According to r²SCAN, intermetallic MnPdAu (space group Cm) has an absolute value of eQV_zz/h at the palladium nucleus of 37.1 MHz and a position of the highest-frequency peak in the palladium NQR spectrum of 10.5 MHz. At the r²SCAN level, the strontium platinum aluminum phosphide Sr2Pt6AlP (space group R-3m) shows an absolute value of eQV_zz/h at the aluminum nucleus of 16.2 MHz, a position of the highest-frequency peak in the aluminum NQR spectrum of 4.87 MHz, a main component Vzz of the EFG tensor at P of 1.45 ×10²¹ V/m² and an asymmetry parameter of the electric field gradient at P of 0.00. According to r2SCAN+rVV10, C14H12ClCoN11 (space group P21) has an absolute value of eQV_zz/h at the chlorine nucleus of 7.78 MHz and a position of the highest-frequency peak in the chlorine NQR spectrum of 4.14 MHz. According to r2SCAN+rVV10, NiV2Se6 (space group C2/m) has an absolute value of eQV_zz/h at the vanadium nucleus of 2.60 MHz and a position of the highest-frequency peak in the vanadium NQR spectrum of 0.545 MHz. According to r2SCAN+rVV10, InIBr (space group C2) has an absolute value of eQV_zz/h at the bromine nucleus of 242 MHz and a position of the highest-frequency peak in the bromine NQR spectrum of 125 MHz. According to r²SCAN, YTaON2 (space group Pnma) has an absolute value of eQV_zz/h at the nitrogen nucleus of 1.20 MHz and a position of the highest-frequency peak in the nitrogen NQR spectrum of 1.09 MHz. At the r²SCAN level, intermetallic MnPd4Au4 (space group I4/mmm) shows an absolute value of eQV_zz/h at the palladium nucleus of 37.6 MHz and a position of the highest-frequency peak in the palladium NQR spectrum of 11.2 MHz. At the r2SCAN+rVV10 level, the potassium bismuth zirconium sulfide K3Bi3ZrS8 (space group R-3m) shows an absolute value of eQV_zz/h at the bismuth nucleus of 43.8 MHz, a position of the highest-frequency peak in the bismuth NQR spectrum of 7.13 MHz, a main component Vzz of the EFG tensor at Zr of 2.14 ×10²¹ V/m², an asymmetry parameter of the electric field gradient at Zr of 0.00, an absolute value of eQV_zz/h at the zirconium nucleus of 9.13 MHz and a position of the highest-frequency peak in the zirconium NQR spectrum of 2.74 MHz. According to r²SCAN, HfPt5Ge (space group P4/mmm) has an absolute value of eQV_zz/h at the germanium nucleus of 11.6 MHz and a position of the highest-frequency peak in the germanium NQR spectrum of 1.93 MHz. According to r²SCAN, intermetallic La2AuAl3 (space group P63/mmc) has an absolute value of eQV_zz/h at the aluminum nucleus of 5.53 MHz and a position of the highest-frequency peak in the aluminum NQR spectrum of 1.64 MHz. According to r²SCAN, Mg4Rh7Ge6 (space group Im-3m) has an absolute value of eQV_zz/h at the germanium nucleus of 10.3 MHz and a position of the highest-frequency peak in the germanium NQR spectrum of 1.72 MHz. According to r²SCAN, the hafnium tantalum boride HfTa2B6 (space group P6/mmm) has an absolute value of eQV_zz/h at the tantalum nucleus of 861 MHz, a position of the highest-frequency peak in the tantalum NQR spectrum of 184 MHz, a main component Vzz of the EFG tensor at B of -0.13 ×10²¹ V/m², an asymmetry parameter of the electric field gradient at B of 0.68, an absolute value of eQV_zz/h at the boron nucleus of 0.128 MHz and a position of the highest-frequency peak in the boron NQR spectrum of 0.069 MHz. At the r2SCAN+rVV10 level, the lithium strontium tin bromide Li2SrSnBr6 (space group C2/c) shows an absolute value of eQV_zz/h at the strontium nucleus of 12.2 MHz, a position of the highest-frequency peak in the strontium NQR spectrum of 1.99 MHz, a main component Vzz of the EFG tensor at Sn of 1.91 ×10²¹ V/m² and an asymmetry parameter of the electric field gradient at Sn of 0.78. At the r²SCAN level, YbBiGeO5 (space group Pbca) shows an absolute value of eQV_zz/h at the germanium nucleus of 18.2 MHz and a position of the highest-frequency peak in the germanium NQR spectrum of 2.87 MHz. According to r²SCAN, intermetallic Ca2Ag4InGa3 (space group P-4m2) has an absolute value of eQV_zz/h at the indium nucleus of 125 MHz and a position of the highest-frequency peak in the indium NQR spectrum of 20.8 MHz. At the r2SCAN+rVV10 level, the hafnium niobium sulfide HfNbS4 (space group C2/m) shows an absolute value of eQV_zz/h at the niobium nucleus of 39.9 MHz and a position of the highest-frequency peak in the niobium NQR spectrum of 6.54 MHz.